DFT results

Bi2O6S (C2/c, monoclinic), hydrogen in an interstitial position (H_i), in the growth that favours it most by r²SCAN with HSE06 band edges -> formation energy with Fermi level at valence band top (charge +1) -1.13 eV, formation energy with Fermi level at valence band top (charge -1) 5.27 eV
Bi6HfO8(PO4)2 (C2), Pb on Bi's site, site 4c at 0.01 0 0.35, in the growth that favours it most by r²SCAN with HSE06 band edges -> formation energy with Fermi level at valence band top (charge +1) 0.86 eV, formation energy with Fermi level at valence band top (charge 0) 1.57 eV, formation energy with Fermi level at valence band top (charge -1) 2.41 eV